Computed values

We ran r2SCAN on SrGe2B2O8 [Pnma, #62] and found that its vibrational entropy (50 K) is 13 J/(mol K), its vibrational entropy (100 K) is 49 J/(mol K), its vibrational entropy (200 K) is 130 J/(mol K), its vibrational entropy (298 K) is 200 J/(mol K), its vibrational entropy (600 K) is 370 J/(mol K) and its vibrational entropy (1000 K) is 521 J/(mol K). When Ho2Be2SiO7 [P-421m] is calculated with r2SCAN, the vibrational entropy (50 K) is 11 J/(mol K), the vibrational entropy (100 K) is 41 J/(mol K), the vibrational entropy (200 K) is 112 J/(mol K), the vibrational entropy (298 K) is 179 J/(mol K), the vibrational entropy (600 K) is 341 J/(mol K) and the vibrational entropy (1000 K) is 481 J/(mol K). In the lab, Bi2Se3 (R-3m) shows a standard entropy of 240 J/(mol K) (298 K). We ran r2SCAN+rVV10 on rhombohedral Bi2Se3 [R-3m] and found that its vibrational entropy (50 K) is 42.5 J/(mol K), its vibrational entropy (100 K) is 101.5 J/(mol K), its vibrational entropy (200 K) is 179.0 J/(mol K), its vibrational entropy (298 K) is 227.0 J/(mol K), its vibrational entropy (600 K) is 313.0 J/(mol K) and its vibrational entropy (1000 K) is 376.5 J/(mol K). We ran r2SCAN on ordered Ba0.8Ca0.2F2 [I4/m, #87] and found that its vibrational entropy (50 K) is 7.8 J/(mol K), its vibrational entropy (100 K) is 27.9 J/(mol K), its vibrational entropy (200 K) is 65.1 J/(mol K), its vibrational entropy (298 K) is 91.5 J/(mol K), its vibrational entropy (600 K) is 141.6 J/(mol K) and its vibrational entropy (1000 K) is 179.4 J/(mol K). When BaSi(BO3)2 [R-3, #148] is calculated with r2SCAN, the vibrational entropy (50 K) is 10 J/(mol K), the vibrational entropy (100 K) is 36 J/(mol K), the vibrational entropy (200 K) is 90 J/(mol K), the vibrational entropy (298 K) is 142 J/(mol K), the vibrational entropy (600 K) is 267 J/(mol K) and the vibrational entropy (1000 K) is 380 J/(mol K). We ran r2SCAN+rVV10 on Sr3SbN [P63/mmc, #194] and found that its vibrational entropy (50 K) is 29.5 J/(mol K), its vibrational entropy (100 K) is 76.5 J/(mol K), its vibrational entropy (200 K) is 143.5 J/(mol K), its vibrational entropy (298 K) is 188.5 J/(mol K), its vibrational entropy (600 K) is 272.0 J/(mol K) and its vibrational entropy (1000 K) is 335.0 J/(mol K). We ran r2SCAN on BaCaN4 [C2] and found that its vibrational entropy (50 K) is 12.6 J/(mol K), its vibrational entropy (100 K) is 43.2 J/(mol K), its vibrational entropy (200 K) is 103.2 J/(mol K), its vibrational entropy (298 K) is 148.2 J/(mol K), its vibrational entropy (600 K) is 238.2 J/(mol K) and its vibrational entropy (1000 K) is 309.6 J/(mol K). We ran r2SCAN on tantalum dioxide (TaO2) [I41/a, #88] and found that its vibrational entropy (50 K) is 4.2 J/(mol K), its vibrational entropy (100 K) is 15.3 J/(mol K), its vibrational entropy (200 K) is 39.6 J/(mol K), its vibrational entropy (298 K) is 60.3 J/(mol K), its vibrational entropy (600 K) is 105.3 J/(mol K) and its vibrational entropy (1000 K) is 141.6 J/(mol K). We ran r2SCAN+U on MnScO3 [P21/c, #14] and found that its vibrational entropy (50 K) is 4.0 J/(mol K), its vibrational entropy (100 K) is 17.5 J/(mol K), its vibrational entropy (200 K) is 54.0 J/(mol K), its vibrational entropy (298 K) is 87.5 J/(mol K), its vibrational entropy (600 K) is 162.5 J/(mol K) and its vibrational entropy (1000 K) is 223.5 J/(mol K). We ran r2SCAN on SrPO3F [P21/c] and found that its vibrational entropy (50 K) is 10.2 J/(mol K), its vibrational entropy (100 K) is 37.2 J/(mol K), its vibrational entropy (200 K) is 86.4 J/(mol K), its vibrational entropy (298 K) is 124.8 J/(mol K), its vibrational entropy (600 K) is 208.2 J/(mol K) and its vibrational entropy (1000 K) is 278.4 J/(mol K). When Sr3BCNCl2 [Pnma, #62] is calculated with r2SCAN, the vibrational entropy (50 K) is 24.8 J/(mol K), the vibrational entropy (100 K) is 78.4 J/(mol K), the vibrational entropy (200 K) is 168.8 J/(mol K), the vibrational entropy (298 K) is 232.0 J/(mol K), the vibrational entropy (600 K) is 356.0 J/(mol K) and the vibrational entropy (1000 K) is 452.8 J/(mol K). We ran r2SCAN on La2Pd2AsPO2 [P4mm, #99] and found that its vibrational entropy (50 K) is 32.8 J/(mol K), its vibrational entropy (100 K) is 92.0 J/(mol K), its vibrational entropy (200 K) is 189.6 J/(mol K), its vibrational entropy (298 K) is 259.2 J/(mol K), its vibrational entropy (600 K) is 392.0 J/(mol K) and its vibrational entropy (1000 K) is 492.0 J/(mol K). We ran r2SCAN+U on double perovskite Ba2NiMoO6 [Fm-3m] and found that its vibrational entropy (50 K) is 15 J/(mol K), its vibrational entropy (100 K) is 59 J/(mol K), its vibrational entropy (200 K) is 150 J/(mol K), its vibrational entropy (298 K) is 223 J/(mol K), its vibrational entropy (600 K) is 378 J/(mol K) and its vibrational entropy (1000 K) is 500 J/(mol K). When Ba3Sb2S7 [C2/c, #15] is calculated with r2SCAN+rVV10, the vibrational entropy (50 K) is 65 J/(mol K), the vibrational entropy (100 K) is 169 J/(mol K), the vibrational entropy (200 K) is 330 J/(mol K), the vibrational entropy (298 K) is 438 J/(mol K), the vibrational entropy (600 K) is 640 J/(mol K) and the vibrational entropy (1000 K) is 791 J/(mol K). When BaRu6O12 [P4/n] is calculated with r2SCAN, the vibrational entropy (50 K) is 23 J/(mol K), the vibrational entropy (100 K) is 82 J/(mol K), the vibrational entropy (200 K) is 217 J/(mol K), the vibrational entropy (298 K) is 340 J/(mol K), the vibrational entropy (600 K) is 621 J/(mol K) and the vibrational entropy (1000 K) is 853 J/(mol K). When SrZnOSe [P63mc] is calculated with r2SCAN, the vibrational entropy (50 K) is 14.8 J/(mol K), the vibrational entropy (100 K) is 45.2 J/(mol K), the vibrational entropy (200 K) is 94.4 J/(mol K), the vibrational entropy (298 K) is 128.8 J/(mol K), the vibrational entropy (600 K) is 194.8 J/(mol K) and the vibrational entropy (1000 K) is 244.8 J/(mol K). Experimentally, TiO (C2/m) has a standard entropy of 34.7 J/(mol K) (monoclinic, 298 K). When α-titanium monoxide (TiO) is calculated with r2SCAN+U, the vibrational entropy (50 K) is 0.8 J/(mol K), the vibrational entropy (100 K) is 5.2 J/(mol K), the vibrational entropy (200 K) is 20.0 J/(mol K), the vibrational entropy (298 K) is 34.0 J/(mol K), the vibrational entropy (600 K) is 64.4 J/(mol K) and the vibrational entropy (1000 K) is 88.8 J/(mol K). When Sr(OH)2·H2O [Pmc21, #26] is calculated with r2SCAN+rVV10, the vibrational entropy (50 K) is 8.0 J/(mol K), the vibrational entropy (100 K) is 31.2 J/(mol K), the vibrational entropy (200 K) is 79.2 J/(mol K), the vibrational entropy (298 K) is 120.0 J/(mol K), the vibrational entropy (600 K) is 211.2 J/(mol K) and the vibrational entropy (1000 K) is 289.6 J/(mol K). We ran r2SCAN on InRuO4 [P21/c, #14] and found that its vibrational entropy (50 K) is 6.6 J/(mol K), its vibrational entropy (100 K) is 25.8 J/(mol K), its vibrational entropy (200 K) is 71.4 J/(mol K), its vibrational entropy (298 K) is 112.2 J/(mol K), its vibrational entropy (600 K) is 201.6 J/(mol K) and its vibrational entropy (1000 K) is 274.2 J/(mol K). We ran r2SCAN on bismuth scandate (BiScO3) [Pnma, #62] and found that its vibrational entropy (50 K) is 12.5 J/(mol K), its vibrational entropy (100 K) is 35.0 J/(mol K), its vibrational entropy (200 K) is 81.5 J/(mol K), its vibrational entropy (298 K) is 120.0 J/(mol K), its vibrational entropy (600 K) is 198.5 J/(mol K) and its vibrational entropy (1000 K) is 260.0 J/(mol K). When φ-AgIn2 [I4/mcm, #140] is calculated with r2SCAN, the vibrational entropy (50 K) is 36.3 J/(mol K), the vibrational entropy (100 K) is 76.8 J/(mol K), the vibrational entropy (200 K) is 125.1 J/(mol K), the vibrational entropy (298 K) is 154.5 J/(mol K), the vibrational entropy (600 K) is 206.4 J/(mol K) and the vibrational entropy (1000 K) is 244.5 J/(mol K). When RbCl (cubic, Fm-3m) is measured, the standard entropy is 96 J/(mol K) (298 K). We ran r2SCAN+rVV10 on CsCl-type rubidium chloride (RbCl) and found that its vibrational entropy (50 K) is 15.4 J/(mol K), its vibrational entropy (100 K) is 39.6 J/(mol K), its vibrational entropy (200 K) is 70.8 J/(mol K), its vibrational entropy (298 K) is 90.0 J/(mol K), its vibrational entropy (600 K) is 124.6 J/(mol K) and its vibrational entropy (1000 K) is 150.0 J/(mol K). We ran r2SCAN+U on Mg2MnO4 [Cmmm, #65] and found that its vibrational entropy (50 K) is 2.1 J/(mol K), its vibrational entropy (100 K) is 11.9 J/(mol K), its vibrational entropy (200 K) is 51.1 J/(mol K), its vibrational entropy (298 K) is 93.8 J/(mol K), its vibrational entropy (600 K) is 194.6 J/(mol K) and its vibrational entropy (1000 K) is 278.6 J/(mol K). We ran r2SCAN+U on CoCrF6 [P-1, #2] and found that its vibrational entropy (50 K) is 8.0 J/(mol K), its vibrational entropy (100 K) is 36.8 J/(mol K), its vibrational entropy (200 K) is 106.4 J/(mol K), its vibrational entropy (298 K) is 165.6 J/(mol K), its vibrational entropy (600 K) is 289.6 J/(mol K) and its vibrational entropy (1000 K) is 388.0 J/(mol K). We ran r2SCAN+rVV10 on Ge4Te3Se [R3m] and found that its vibrational entropy (50 K) is 56.8 J/(mol K), its vibrational entropy (100 K) is 149.6 J/(mol K), its vibrational entropy (200 K) is 272.8 J/(mol K), its vibrational entropy (298 K) is 348.8 J/(mol K), its vibrational entropy (600 K) is 486.4 J/(mol K) and its vibrational entropy (1000 K) is 588.0 J/(mol K). We ran r2SCAN on RbZn2(HPO4)(PO4) [P-1] and found that its vibrational entropy (50 K) is 36 J/(mol K), its vibrational entropy (100 K) is 98 J/(mol K), its vibrational entropy (200 K) is 202 J/(mol K), its vibrational entropy (298 K) is 284 J/(mol K), its vibrational entropy (600 K) is 469 J/(mol K) and its vibrational entropy (1000 K) is 627 J/(mol K). We ran r2SCAN on HfZr3C4 [Pm-3m] and found that its vibrational entropy (50 K) is 4.8 J/(mol K), its vibrational entropy (100 K) is 28.8 J/(mol K), its vibrational entropy (200 K) is 88.0 J/(mol K), its vibrational entropy (298 K) is 140.8 J/(mol K), its vibrational entropy (600 K) is 260.0 J/(mol K) and its vibrational entropy (1000 K) is 356.8 J/(mol K). When YScS3 [Pnma, #62] is calculated with r2SCAN, the vibrational entropy (50 K) is 10.0 J/(mol K), the vibrational entropy (100 K) is 39.0 J/(mol K), the vibrational entropy (200 K) is 98.0 J/(mol K), the vibrational entropy (298 K) is 141.0 J/(mol K), the vibrational entropy (600 K) is 224.0 J/(mol K) and the vibrational entropy (1000 K) is 286.5 J/(mol K). We ran r2SCAN on hafnium monosulfide (HfS) [I41md, #109] and found that its vibrational entropy (50 K) is 3.6 J/(mol K), its vibrational entropy (100 K) is 14.8 J/(mol K), its vibrational entropy (200 K) is 37.0 J/(mol K), its vibrational entropy (298 K) is 53.8 J/(mol K), its vibrational entropy (600 K) is 86.4 J/(mol K) and its vibrational entropy (1000 K) is 111.4 J/(mol K). When BaZn(CO3)F2 [P63/m, #176] is calculated with r2SCAN, the vibrational entropy (50 K) is 16.8 J/(mol K), the vibrational entropy (100 K) is 56.0 J/(mol K), the vibrational entropy (200 K) is 128.8 J/(mol K), the vibrational entropy (298 K) is 183.2 J/(mol K), the vibrational entropy (600 K) is 296.8 J/(mol K) and the vibrational entropy (1000 K) is 390.4 J/(mol K). We ran r2SCAN+U on ZnCrRhO4 [Imma, #74] and found that its vibrational entropy (50 K) is 4.2 J/(mol K), its vibrational entropy (100 K) is 21.7 J/(mol K), its vibrational entropy (200 K) is 67.9 J/(mol K), its vibrational entropy (298 K) is 112.7 J/(mol K), its vibrational entropy (600 K) is 214.9 J/(mol K) and its vibrational entropy (1000 K) is 299.6 J/(mol K). We ran r2SCAN on Ba2SnS3F2 [Pnma, #62] and found that its vibrational entropy (50 K) is 32.0 J/(mol K), its vibrational entropy (100 K) is 94.4 J/(mol K), its vibrational entropy (200 K) is 196.8 J/(mol K), its vibrational entropy (298 K) is 268.0 J/(mol K), its vibrational entropy (600 K) is 402.4 J/(mol K) and its vibrational entropy (1000 K) is 503.2 J/(mol K).